orthorhombic La₂Ag₅Al₅ (No. 47) / r2SCAN / second-order elastic constant C11 176 GPa / second-order elastic constant C12 53.5 GPa / second-order elastic constant C13 62.3 GPa / second-order elastic constant C22 155 GPa / second-order elastic constant C23 57.7 GPa / second-order elastic constant C33 147 GPa
trigonal SrSn(AsO₄)₂ (No. 147) / r2SCAN / second-order elastic constant C11 87.9 GPa / second-order elastic constant C12 24.8 GPa / second-order elastic constant C13 36.5 GPa / second-order elastic constant C33 78.5 GPa / second-order elastic constant C44 34.2 GPa / second-order elastic constant C14 3.1 GPa
NiGaCr4Se8 (F-43m) / r2SCAN / second-order elastic constant C11 122 GPa / second-order elastic constant C12 53.7 GPa / second-order elastic constant C44 40.5 GPa
hexagonal CrSeS (No. 186) / r2SCAN+rVV10 / second-order elastic constant C11 139 GPa / second-order elastic constant C12 37.5 GPa / second-order elastic constant C13 13.1 GPa / second-order elastic constant C33 37.0 GPa / second-order elastic constant C44 9.3 GPa